Calculated properties

We ran r2SCAN on TlCu2O2(SeO4)2 in C2/m and found that its B_0 is 24 GPa.
When Sr2AuAl7 in P-4m2 is calculated with r2SCAN, the Sr-site V_zz is 1.24 ×10²¹ V/m², the EFG asymmetry parameter η at the Sr site is 0.56, the absolute value of eQV_zz/h at the strontium nucleus is 9.17 MHz and the Sr NQR frequency ν_NQR (highest line) is 1.49 MHz.
We ran HSE06 on C2H7NO2S in P21/c and found that its calculated E_gap is 7.3 eV.
We ran r2SCAN on double perovskite Gd2MgIrO6 and found that its ρ_calc is 8.91 g/cm3, its formation energy ΔE_cp relative to the most competing phases is 13 meV atom⁻¹ and its cohesive energy is 6.13 eV atom⁻¹.
When MoZn5 intermetallic in P-62m is calculated with r2SCAN, the calculated E_gap is 0.0 eV.
When barium strontium copper oxide (BaSrCu2O4) in P4/mmm is calculated with r2SCAN, the G-modulus is 68.5 GPa, the modulus of elasticity is 172 GPa, the negative ratio of transverse to axial strain is 0.26, the ρ_calc is 6.13 g/cm3, the B is 115 GPa and the universal anisotropy factor A_U is 0.40.
When NbSiBi in P4/nmm is calculated with PET-MAD-S 1.6 (machine-learned potential), the lowest optical-branch frequency at the BZ center (negative for an imaginary mode) is 88.47 cm⁻¹.
When RbHgF5 in C2/m is calculated with r2SCAN, the atomic volume is 18 Å^3/atom.
When LaCo5Ga7 intermetallic in Imm2 is calculated with r2SCAN + spin-orbit coupling, the anisotropy constant K is 0.22 MJ/m³, the E_MAE is 0.051 meV per magnetic atom, the magnetic anisotropy field H_K is 1.2 T, the magnetic hardness parameter κ is 1.13, the BH_max limit is 42 kJ/m³ and the spin-only saturation magnetization μ₀M_s is 0.46 T.
We ran HSE06 on SrZnPF in P4/nmm and found that its calculated direct gap E_g^dir is 1.71 eV and its calculated E_g^SOC is 1.69 eV.
We ran r2SCAN+U on copper manganese oxide (CuMn2O5) in C2/c and found that its Cu-site V_zz is 9.21 ×10²¹ V/m², its EFG asymmetry parameter η at the Cu site is 0.87, its absolute value of eQV_zz/h at the copper nucleus is 49.0 MHz, its Cu NQR frequency ν_NQR (highest line) is 27.4 MHz, its Mn-site V_zz is 1.19 ×10²¹ V/m² and its EFG asymmetry parameter η at the Mn site is 0.29.
When Fm-3m AgCl(100) on P-62m SrP(10-10) is calculated with r2SCAN+rVV10 with HSE06 band edges, the ΔE_v (film relative to the substrate) is -1.21 eV and the ΔE_c (film relative to the substrate) is 0.0173 eV.